Calculated properties

Task: estimate the mBEEF result for Cd2GeSiSr2 [P4mm].
Answer: cell volume (6 atoms) 157.4 Å³

Task: estimate the HSE06 result for Ca4O12Sn3Ti [R3].
Answer: cell volume (hexagonal axes, Z = 3) 782.4 Å³

Q: What does r2SCAN+rVV10 give for ClISn [Imma]?
A: The cell volume (12 atoms) is 444.8 Å³ and the volume per atom is 37.07 Å³.

Task: estimate the r2SCAN result for MoC [Cmcm].
Answer: cell volume (8 atoms) 90.03 Å³